DFT results

DFT (r2SCAN) run on SnCrRh₂ [I4/mmm, tetragonal] finished: bulk modulus B = 188 GPa